## Tb2CuGe4O12 (P-1)
DFT-r2SCAN results
net moment without 4f moments: 0.00 μB per formula unit

## CuFe2Cl8 (C2/m)
DFT-HSE06 results
calculated least direct gap: 2.44 eV

## zinc indium sulfide (P63mc)
r2SCAN+rVV10 results
exfoliation energy: 34.0 meV/Å²
exfoliation energy: 63 meV/atom
exfoliation energy from a better stacking: 34.8 meV/Å²
layer states at Fermi level: 0.07 per eV per atom
layer band overlap: 0.03 eV

## AgPb2Br5 (C2/c), electrons
HSE06 + spin-orbit coupling results
Seebeck coefficient at 900 K (doping 1e+18 per cm³): -725 μV/K
Seebeck coefficient at 900 K (doping 1e+19 per cm³): -527 μV/K
Seebeck coefficient at 900 K (doping 1e+20 per cm³): -328 μV/K
Seebeck coefficient at 900 K (doping 1e+21 per cm³): -128 μV/K

## CoNiAgIr (Pmm2), -0.5% uniaxial strain along [010]
DFT-r2SCAN results
lowest optical phonon at the zone centre (negative if imaginary): 85.60 cm⁻¹

## tetragonal dichromium boride, point defect V_B×, B-rich
DFT-r2SCAN results
unrelaxed formation energy: 2.80 eV
change of net moment: 0.0 μB

## Ca2LaIrO6 (P21/c)
DFT-r2SCAN results
states at the Fermi level per eV per atom of its element (Ca 3d): 0.007
states at the Fermi level per eV per atom of its element (La 5d): 0.018
states at the Fermi level per eV per atom of its element (La 4f): 0.007
states at the Fermi level per eV per atom of its element (Ir 5d): 0.34
states at the Fermi level per eV per atom of its element (O 2p): 0.037

## La2IrSi3 (P6/mmm)
DFT-r2SCAN results
volume: 21.7 Å³/atom

## Cs2CaCd2O4 (C2/m), point defect Se_O (6-fold site), 1 in 12
MS1 results
remark: doubtful: it includes the strain energy of another functional's geometry
substitution energy: 1.43 eV

## YBi2O4F (P4/mmm), n-type carriers
HSE06 + spin-orbit coupling results
Seebeck coefficient at 600 K (doping 1e+18 per cm³): -434 μV/K
Seebeck coefficient at 600 K (doping 1e+19 per cm³): -242 μV/K
Seebeck coefficient at 600 K (doping 1e+20 per cm³): -87 μV/K

## CsThS2F (P21/m)
r2SCAN+rVV10 results
calculated least direct gap with spin-orbit coupling: 3.34 eV

## Sc2Si2O7(110)/Co(0001) interface
r2SCAN+rVV10 results
spacing: 1.99 Å